First-principles data

- ZnGaNO [Pmc21]: HSE06 unit-cell volume 93.90 Å³, number of atoms in the cell 8, volume per atom 11.74 Å³
- Hf₂Sc₂O₇ [C2/m]: r²SCAN unit cell volume (Z = 2) 318.5 Å³
- Li₃Co₂Hf₃ [P6̄2m]: PBEsol unit cell volume (8 atoms) 130.5 Å³
- ordered Zn₀.₅Cd₀.₅P₄ [P1̄]: PET-MAD-S 1.6 (machine-learned potential) conventional cell volume 194.6 Å³, number of atoms in the cell 10, volume per atom 19.46 Å³
- WC-type zirconium monotelluride: r²SCAN volume of the conventional unit cell 48.52 Å³, number of atoms in the cell 2
- Mg₄Co [Pm3̄m]: PBEsol cell volume V 109.1 Å³, number of formula units Z 1
- Zn₃MgSeTe₃ [R3m]: PET-MAD-S 1.6+D3(BJ) (machine-learned potential) volume of the unit cell (hexagonal axes, 24 atoms) 661.1 Å³
- Rb3Au3Sb2 [R-3m]: r²SCAN cell volume V (hexagonal axes, 24 atoms) 807.8 Å³
- lead hafnium oxide [Pnma]: PBE volume of the conventional unit cell (20 atoms) 282.3 Å³
- Y₄N₂Te₂S [C2/m]: r2SCAN+rVV10 cell volume (18 atoms) 431.1 Å³
- Ba4BiTe2Br [I4/mmm]: HSE06 volume of the conventional unit cell 697.4 Å³, number of atoms in the cell 16, volume per atom 43.59 Å³
- A15 trivanadium silicide [Pm3̄n]: r²SCAN unit cell volume (Z = 2) 102.3 Å³
- AlNa₂BC₂ [P6̄m2]: PET-MAD-S 1.6 (machine-learned potential) conventional cell volume 74.11 Å³, number of atoms in the cell 6
- GaCo₄Mn [Cmmm]: r²SCAN cell volume V (12 atoms) 140.4 Å³
- GaZnSc₆ [P4/mmm]: r²SCAN conventional cell volume (8 atoms) 175.8 Å³, volume per atom 21.98 Å³
- palladium [Fm3̄m]: GFN1-xTB (tight binding) volume of the conventional unit cell (4 atoms) 63.33 Å³, volume per atom 15.83 Å³